DFT results

K2NiAlF6 (I4/mmm, tetragonal) by r2SCAN+U (remark: the magnetic order is undecided) -> total magnetization per formula unit 1.0 Bohr magnetons
NaIn2Se2 (R-3m) by r2SCAN+rVV10 -> total magnetization per formula unit 0.00 Bohr magnetons